First-principles data

compound & space group & case & method & result \\
\hline
P1 Rb1 Se6 & Pca2_1 & (010)-oriented surface, top layer Se, then Se and 2 Se & r²SCAN+rVV10 & Se surface-atom displacement along the outward normal, referenced to the slab center -0.07 angstrom \\
B6 Fe1 O18 Sr6 Y1 & R-3 & (11-20)-oriented surface, top layer SrO, then Sr & r²SCAN+U & Sr surface-atom displacement along the outward normal, referenced to the slab center -0.20 angstrom; O surface-atom displacement along the outward normal, referenced to the slab center 0.00 angstrom \\